Computed values

Within HSE06, K2PbHgI4 (space group C2/m) is found to have a calculated minimum direct band gap of 3.11 eV, a calculated fundamental gap including spin–orbit effects of 2.45 eV and a calculated direct band gap with SOC of 2.45 eV.

VClBr₃ (space group Pmn2₁) was studied in SCAN+rVV10, where its E_form equals -1.2 eV per atom.